DFT results

With r²SCAN, we obtain for Zn-alloyed AgIn (Zn site fraction 1/10 on the Ag sublattice) (remark: it fails the test of stability) a volume change on formation from the elements of -2.75 %, an enthalpy of formation of 0.0202 eV/atom and a formation energy relative to competing phases of 0.067 eV/atom. With r2SCAN+rVV10, we obtain for SrCaSn2P2 (No. 99) an E above hull of 13 meV per atom, a cohesive energy Ec of 3.90 eV per atom, an electronic DOS g(EF) of 0.25 per eV per atom, a bare Sommerfeld coefficient of 3.54 mJ/(mol K²), a ρ_calc of 4.41 g cm⁻³ and a ΔEf with SOC of -0.869 eV per atom. With r2SCAN+rVV10, we obtain for amorphous 58.8TiO2–17.6Al2O3–23.5HfO2 (mol%) (remark: a learned potential made the glass) a vibrational entropy S_vib at 300 K of 1.97 k_B per atom and a zero-point energy (ZPE) of 78.0 meV per atom. With r²SCAN, we obtain for Sr3LaPd8 (No. 160) an E above hull of 13 meV per atom, a cohesive energy Ec of 4.21 eV per atom, an electronic DOS g(EF) of 0.65 per eV per atom, a bare Sommerfeld coefficient of 18.5 mJ/(mol K²) and a ρ_calc of 8.60 g cm⁻³. With r²SCAN, we obtain for Sr5Ca2Zn (No. 55) an E above hull of 56 meV per atom, a cohesive energy Ec of 1.84 eV per atom, an electronic DOS g(EF) of 0.79 per eV per atom, a bare Sommerfeld coefficient of 14.96 mJ/(mol K²) and a ρ_calc of 2.61 g cm⁻³. Calculations on NiCuSi (P21/m) with r²SCAN yield an E above hull of 98 meV per atom, a cohesive energy Ec of 4.63 eV per atom, an electronic DOS g(EF) of 0.37 per eV per atom, a bare Sommerfeld coefficient of 2.61 mJ/(mol K²) and a ρ_calc of 7.09 g cm⁻³. With PET-OMAD-S (machine-learned potential), we obtain for MgSnN2 (P3m1) a lowest ω_opt(Γ) (< 0 if imaginary) of 128.7 cm^-1, a mean coefficient of linear thermal expansion at T = 300 K of 5.414 ×10⁻⁶ K⁻¹, a linear thermal expansion coefficient perpendicular to the c axis at 300 K of 3.789 ×10⁻⁶ K⁻¹, a linear expansion coefficient α∥c at 300 K of 8.663 ×10⁻⁶ K⁻¹, a Grüneisen parameter at 300 K of 0.886 and a Cp(300 K) of 74.92 J/(mol K). Calculations on KCu4S3 (No. 123) with r²SCAN yield a constant-volume heat capacity (Cv, 50 K) of 80.0 J/(mol K), a constant-volume heat capacity (Cv, 100 K) of 136.0 J/(mol K), a constant-volume heat capacity (Cv, 200 K) of 176.8 J/(mol K), a constant-volume heat capacity (Cv, 298 K) of 188.8 J/(mol K), a constant-volume heat capacity (Cv, 600 K) of 196.8 J/(mol K) and a constant-volume heat capacity (Cv, 1000 K) of 198.4 J/(mol K). Calculations on CrTa3Se6 (No. 182) with r²SCAN yield an E above hull of 0.0 meV per atom, a cohesive energy Ec of 5.18 eV per atom, an electronic DOS g(EF) of 0.29 per eV per atom, a bare Sommerfeld coefficient of 6.8 mJ/(mol K²), a ρ_calc of 8.78 g cm⁻³ and a ΔEf with SOC of -0.920 eV per atom. With r2SCAN+rVV10, we obtain for In2SnSbTe4 (No. 10) an E above hull of 69 meV per atom, a cohesive energy Ec of 2.96 eV per atom, an electronic DOS g(EF) of 0.37 per eV per atom, a bare Sommerfeld coefficient of 6.88 mJ/(mol K²), a ρ_calc of 6.61 g cm⁻³ and a ΔEf with SOC of -0.256 eV per atom. Calculations on Ra2N2I (No. 15) with r2SCAN+rVV10 yield an E above hull of 0.0 meV per atom, a cohesive energy Ec of 3.96 eV per atom, an electronic DOS g(EF) of 0.34 per eV per atom, a bare Sommerfeld coefficient of 4.05 mJ/(mol K²), a ρ_calc of 6.98 g cm⁻³ and a ΔEf with SOC of -1.078 eV per atom. Calculations on Y3InN (No. 194) with r²SCAN yield an E above hull of 77 meV per atom, a cohesive energy Ec of 5.01 eV per atom, an electronic DOS g(EF) of 0.31 per eV per atom, a bare Sommerfeld coefficient of 3.70 mJ/(mol K²) and a ρ_calc of 5.71 g cm⁻³. With ab initio molecular dynamics (r2SCAN, at a learned potential's melting point), we obtain for La3Si5 (P-62c) a ΔH_fus (AIMD) of 238.4 kJ/mol, a solid-to-liquid volumetric change at the melting point of 6.3 %, a volume per atom of the crystalline phase at the predicted melting temperature (DFT-MD) of 25.57 Å^3/atom, a ρ_liq at the calculated Tm (AIMD) of 4.26 g cm⁻³, a mean atomic D_liq at the calculated Tm (ab initio MD) of 3.8 10⁻⁵ cm²/s and an electronic DOS at EF of the melt from ab initio molecular dynamics at the calculated melting temperature of 0.59 per eV and atom. Calculations on PdPtBi (No. 12) with r²SCAN yield an E above hull of 39 meV per atom, a cohesive energy Ec of 4.21 eV per atom, an electronic DOS g(EF) of 0.51 per eV per atom, a bare Sommerfeld coefficient of 3.60 mJ/(mol K²), a ρ_calc of 14.05 g cm⁻³ and a ΔEf with SOC of -0.103 eV per atom. With PBEsol+DMFT, we obtain for Ca2RuGa (No. 160) a Sommerfeld coefficient γ of 8.640 mJ/(mol K²). With r²SCAN, we obtain for SnHf2SiO8 (No. 12) a lowest ω_opt(Γ) (< 0 if imaginary) of 72.07 cm^-1, a mean coefficient of linear thermal expansion at T = 300 K of 4.174 ×10⁻⁶ K⁻¹, a Grüneisen parameter at 300 K of 1.071, a Cp(300 K) of 217.0 J/(mol K) and an entropy at 298.15 K of 198.0 J/(mol K). With r2SCAN+rVV10, we obtain for BaCuInSe3 (No. 63) a S_vib(50 K) of 42.6 J/(mol K), a S_vib(100 K) of 109.8 J/(mol K), a S_vib(200 K) of 201.0 J/(mol K), a S_vib(298 K) of 258.0 J/(mol K), a S_vib(600 K) of 361.2 J/(mol K) and a S_vib(1000 K) of 437.4 J/(mol K). Calculations on FePt5As (No. 123) with r²SCAN yield an E above hull of 18 meV per atom, a cohesive energy Ec of 5.43 eV per atom, an electronic DOS g(EF) of 0.23 per eV per atom, a bare Sommerfeld coefficient of 3.78 mJ/(mol K²), a ρ_calc of 16.79 g cm⁻³ and a ΔEf with SOC of -0.262 eV per atom. With PBEsol, we obtain for LuSbO4 (No. 65) a lowest ω_opt(Γ) (< 0 if imaginary) of 102.9 cm^-1, a mean coefficient of linear thermal expansion at T = 300 K of 2.991 ×10⁻⁶ K⁻¹, a Grüneisen parameter at 300 K of 0.627, a Cp(300 K) of 115.44 J/(mol K) and an entropy at 298.15 K of 122.34 J/(mol K). With PBEsol+DMFT, we obtain for Ni3Sb (No. 194) a Sommerfeld coefficient γ of 11.948 mJ/(mol K²). Calculations on WGeSi (I4mm) with PET-OMAD-S (machine-learned potential) yield a lowest ω_opt(Γ) (< 0 if imaginary) of 183.7 cm^-1, a mean coefficient of linear thermal expansion at T = 300 K of 7.825 ×10⁻⁶ K⁻¹, a linear thermal expansion coefficient perpendicular to the c axis at 300 K of 7.673 ×10⁻⁶ K⁻¹, a linear expansion coefficient α∥c at 300 K of 8.131 ×10⁻⁶ K⁻¹, a Grüneisen parameter at 300 K of 1.769 and a Cp(300 K) of 68.40 J/(mol K). With r²SCAN, we obtain for Ni5Cu7 (No. 65) an E above hull of 40 meV per atom, a cohesive energy Ec of 4.17 eV per atom, an electronic DOS g(EF) of 0.67 per eV per atom, a bare Sommerfeld coefficient of 18.8 mJ/(mol K²) and a ρ_calc of 9.30 g cm⁻³. Calculations on VNi2Pt2 (C2/c) with r²SCAN yield an E above hull of 77 meV per atom, a cohesive energy Ec of 5.39 eV per atom, an electronic DOS g(EF) of 1.00 per eV per atom, a bare Sommerfeld coefficient of 11.85 mJ/(mol K²), a ρ_calc of 14.42 g cm⁻³ and a ΔEf with SOC of -0.319 eV per atom. Calculations on Zr4Ir4FeCoNi2Al4 (I-42m) with PBEsol+DMFT yield a Sommerfeld coefficient γ of 43.38 mJ/(mol K²). Calculations on Co13Zn3 (Amm2) with r²SCAN yield an E above hull of 31 meV per atom, a cohesive energy Ec of 4.11 eV per atom, an electronic DOS g(EF) of 0.71 per eV per atom, a bare Sommerfeld coefficient of 26.9 mJ/(mol K²) and a ρ_calc of 8.77 g cm⁻³. With PBEsol+DMFT, we obtain for VS (P-6m2) (on the lattice of TiS) a Sommerfeld coefficient γ of 8.414 mJ/(mol K²). With r²SCAN, we obtain for Rh2Pt5Cu2 (C2/m) an E above hull of 63 meV per atom, a cohesive energy Ec of 5.28 eV per atom, an electronic DOS g(EF) of 1.17 per eV per atom, a bare Sommerfeld coefficient of 24.93 mJ/(mol K²), a ρ_calc of 16.99 g cm⁻³ and a ΔEf with SOC of -0.052 eV per atom. With r2SCAN+U, we obtain for Ce(HCO2)3 (No. 160) a S_vib(50 K) of 16 J/(mol K), a S_vib(100 K) of 61 J/(mol K), a S_vib(200 K) of 150 J/(mol K), a S_vib(298 K) of 214 J/(mol K), a S_vib(600 K) of 358 J/(mol K) and a S_vib(1000 K) of 489 J/(mol K). Calculations on CoPt2Ni2(11-20) surface (No. 160) (slab thickness = 5.3 Å) with PBEsol+DMFT yield a Sommerfeld coefficient γ of 106.55 mJ/(mol K²). With r²SCAN, we obtain for Mg3Ag2Zn7 (No. 166) an E above hull of 18 meV per atom, a cohesive energy Ec of 1.89 eV per atom, an electronic DOS g(EF) of 0.20 per eV per atom, a bare Sommerfeld coefficient of 5.8 mJ/(mol K²) and a ρ_calc of 6.28 g cm⁻³. With r2SCAN+U, we obtain for MgNiSnO4 (Imma) a S_vib(50 K) of 4.9 J/(mol K), a S_vib(100 K) of 22.4 J/(mol K), a S_vib(200 K) of 71.4 J/(mol K), a S_vib(298 K) of 118.3 J/(mol K), a S_vib(600 K) of 222.6 J/(mol K) and a S_vib(1000 K) of 307.3 J/(mol K). With harmonic phonons (r2SCAN+U, with PBEsol+U's Born charges), we obtain for Ac2FeAlO6 (No. 125) an upper limit over lower limit of the lowest-frequency gap in the r2SCAN+U phonon spectrum (set to 1 without a gap) of 1, a zero-point energy (r2SCAN+U) of 60.5 meV per atom, a lattice vibrational entropy at 298 K from r²SCAN+U harmonic phonons of 213 J/(mol K) and a r2SCAN+U harmonic constant-volume heat capacity at 298 K of 198 J/(mol K).